{"formula": "Hf1 N2 Sc1", "sg": "I41/amd", "case": "(100) facet", "xc": "r²SCAN", "specific surface energy [J m-2]": 1.62}
{"formula": "N2 Ta1 Y1", "sg": "Pnma", "case": "(010) facet", "xc": "r²SCAN", "specific surface energy [J m-2]": 2.13}
{"formula": "Ir1 Si1 Te1", "sg": "P21/c", "case": "(001) facet, 11.6 Å thick", "xc": "LAK", "remark": "doubtful: it includes the strain energy of another functional's geometry", "specific surface energy [J m-2]": 0.96}
{"formula": "SrGa2B2O7", "sg": "Cmcm", "case": "(001) surface", "xc": "r²SCAN", "specific surface energy [J m-2]": 1.05}
{"formula": "Ge4Te3Se", "sg": "P2/c", "case": "(010) surface, ending in 2 Te over 2 Ge", "xc": "r2SCAN+rVV10", "specific surface energy [J m-2]": 0.36}
{"formula": "C1 Nb1 V2", "sg": "Cmcm", "case": "(010) facet, 13.2 Å thick", "xc": "PET-OMAD-S (machine-learned potential)", "specific surface energy [J m-2]": 2.64}
{"formula": "C1 Fe12 N2", "sg": "P312", "case": "(20-21) facet", "xc": "r²SCAN", "specific surface energy [J m-2]": 2.07}
{"formula": "Cu2 O3 Si1", "sg": "P-3", "case": "(0001) facet", "xc": "r²SCAN", "specific surface energy [J m-2]": 0.24}
{"formula": "Al1 Ni5", "sg": "Pmmn", "case": "(010) facet, 11.1 Å thick", "xc": "HSE", "remark": "doubtful: it includes the strain energy of another functional's geometry", "specific surface energy [J m-2]": 1.65}
{"formula": "Fe6 Mo1 Ti2", "sg": "I41/amd", "case": "(001) facet", "xc": "r²SCAN", "specific surface energy [J m-2]": 2.66}
{"formula": "Nd1 Ni2 Si2", "sg": "I4/mmm", "case": "(001) facet, top layer a half-occupied layer of Nd, then Si", "xc": "r²SCAN", "specific surface energy [J m-2]": 1.72}
{"formula": "Zr2PtAl3", "sg": "P63/mmc", "case": "(10-11) surface", "xc": "r²SCAN", "specific surface energy [J m-2]": 1.94}